HSE06 hybrid DFT run on amorphous La2Hf2O7, H(i) defect, average over sites, Fermi level at the valence band maximum, referenced to the H2 molecule (remark: this method failed its lab check; a learned potential made the glass; the carrier often lies away from the defect) finished: formation energy E^f[X^q] at q = 0 = 1.50 eV
r²SCAN+U run on SrCoSeO6 [C2] finished: average electron effective mass = 9.80 m₀
r²SCAN+rVV10 run on Ba3CaLa2Te6 [C2/m] finished: occupied Te 5s band center relative to the Fermi level = -11.89 eV, number of electrons in occupied 5p states per Te atom = 5.0, occupied Te 5p band center relative to the Fermi level = -3.59 eV
r2SCAN meta-GGA run on SrCa3GeSi3 [Pmm2] finished: number of electrons in occupied 4s states per Ge atom = 1.5, occupied Ge 4s band center relative to the Fermi level = -8.74 eV, number of electrons in occupied 4p states per Ge atom = 3.6, occupied Ge 4p band center relative to the Fermi level = -2.67 eV, number of electrons in occupied 3p states per Si atom = 3.6, occupied Si 3p band center relative to the Fermi level = -2.74 eV
HSE06 hybrid DFT run on BaCu2SnSe4 (CBTSe) [Ama2] finished: assured hole density-of-states effective mass (HSE06) = 0.96 m₀
r²SCAN+rVV10 run on amorphous Al–Mg–Sr–O–N (29.7 at.% Al, 11.2 at.% Mg, 7.8 at.% Sr, 27.2 at.% O and 24.1 at.% N) (remark: a learned potential made the glass) finished: harmonic specific heat at 500 K = 0.845 J/(g K), harmonic specific heat at 600 K = 0.883 J/(g K)
r²SCAN+rVV10 run on Ba3Sr2As3 [P63/mcm] finished: magnitude of the Sr quadrupole coupling constant = 5.96 MHz, max. NQR freq. (Sr) = 0.994 MHz, zz component of the As electric-field-gradient tensor in its principal axis system = -7.33 ×10²¹ V/m², As quadrupolar asymmetry parameter ηQ = 0.37, magnitude of the As quadrupole coupling constant = 55.2 MHz, max. NQR freq. (As) = 28.2 MHz
r2SCAN meta-GGA run on LaRh [Cmcm] finished: bulk modulus B = 80 GPa
r2SCAN meta-GGA run on MgCu2In2 [P-3m1] finished: DOS at EF = 0.17 per eV per atom
DFT (PBEsol) run on Ti2ZnAl3 [Cmmm] finished: DOS near EF (about ±0.2 eV) = 0.511 states/eV per atom, G_VRH = 82.25 GPa, E_Hill = 199.4 GPa, Drude plasma energy ħω_p averaged over directions = 3.951 eV, product of resistivity and electron mean free path, averaged over directions = 14.21 10⁻¹⁶ Ω m², Voigt-Reuss-Hill Poisson ratio ν_VRH = 0.212
r2SCAN meta-GGA run on BaTiO3 [Amm2], +2.25% shear strain between [001] and [010] finished: lowest optical phonon frequency at Γ (imaginary shown as negative) = -70.92 cm-1, mean electronic dielectric constant ε∞ = 5.296, mean long-wavelength refractive index = 2.301 [experiment: unstrained BaTiO3 (P4mm): electronic permittivity = 5.4; unstrained BaTiO3 (orthorhombic, Amm2): refractive index = 2.395 (at 589 nm, least principal value)]
DFT (PBEsol) run on (0 1 0)-oriented ordered Sn0.25Si0.75 surface [Imm2], 6.6-Å-thick slab passivated with hydrogen finished: VBM depth below vacuum = 4.4 eV
AMSET (on HSE06's bands) run on Ir2S3 (iridium(III) sulfide) [Pbcn] finished: μn (photodiode) = 201.9 cm2/V·s, mobility μp of holes in the photodiode material = 339.7 cm2/V·s
HSE06+D3(BJ) run on C20H8S2 [P21/c] (remark: doubtful: the result may have an error that comes from the set-up or the analysis) finished: average electron effective mass = 7.60 m₀
r²SCAN with HSE06 band edges run on SrMgB2O5 [P21/c], V(B) defect, 4e Wyckoff site, (x, y, z) = (0.18, 0.09, 0.43) finished: (+1/+2) CTL above the VBM = 0.50 eV, (+1/+2) CTL below the CBM = 6.12 eV, (0/+1) CTL above the VBM = 1.74 eV, (0/+1) CTL below the CBM = 4.88 eV, (-1/0) CTL above the VBM = 2.60 eV, (-1/0) CTL below the CBM = 4.03 eV
PET-MAD-S 1.6 (machine-learned potential) run on Sr2Au [Pnnm], +2.4% isotropic strain within the (010) plane finished: lowest optical phonon frequency at Γ (imaginary shown as negative) = 32.76 cm-1
HSE06 hybrid DFT run on BaAgPSe4 [I-4], lattice parameters set to BaAgPS4 values finished: absorption edge at α = 10 μm⁻¹ = 2.949 eV, 589 nm reflectivity = 18.63 %, RI at 589 nm = 2.519, extinction coefficient at 589 nm = 0.001, RI at 193 nm = 2.237, extinction coefficient at 193 nm = 1.456
r2SCAN meta-GGA run on SrPu2O8 [C2/m] finished: separation of the two highest valence bands in the VBM spin channel = 0.17 eV
r2SCAN meta-GGA run on CsNa2BO3 [Pmmn] finished: position of the strongest infrared absorption band = 1134 cm-1, IIR of the strongest band = 1110 km/mol, total infrared intensity = 3207 km/mol, largest ωLO among the polar modes = 1301 cm-1
r²SCAN + spin-orbit coupling run on AgRhF4 [P21/c], positive charge carriers (holes) (remark: The undoped crystal's own electrons and holes change the coefficient by 10 μV/K or more up to 10¹⁸ per cm³ at 600 K and up to 10¹⁹ at 900 K, and the second set's often at heavier doping and lower temperature too. Those values hang on the gap, and on giving electrons and holes the same relaxation time. r2SCAN usually makes a gap too narrow. HSE06 gives these bands a gap of 2.27 eV) finished: Seebeck coefficient at 900 K and a carrier concentration of 1e+18 cm⁻³ = 116 μV K⁻¹, Seebeck coefficient at 900 K and a carrier concentration of 1e+19 cm⁻³ = 421 μV K⁻¹, Seebeck coefficient at 900 K and a carrier concentration of 1e+20 cm⁻³ = 365 μV K⁻¹, Seebeck coefficient at 900 K and a carrier concentration of 1e+21 cm⁻³ = 175 μV K⁻¹
r2SCAN meta-GGA run on MgHfIr2 [P4/mmm] finished: real part ε1 of the complex permittivity for 633 nm light = -0.81, imaginary part of the dielectric constant at a wavelength of 633 nm = 25
r2SCAN meta-GGA run on Pa2ZnAl3 [P63/mmc] finished: real part ε1 of the complex permittivity for 633 nm light = -8.6, imaginary part of the dielectric constant at a wavelength of 633 nm = 21
MACE-MPA-0 (machine-learned potential) run on YScPt2 [P21/m], Co(Pt) defect (10-fold site), substitution level 1/16 finished: substitution energy E_sub = 2.1 eV
r2SCAN meta-GGA run on CaNi4P2 [P42/mnm] finished: bulk modulus B = 163 GPa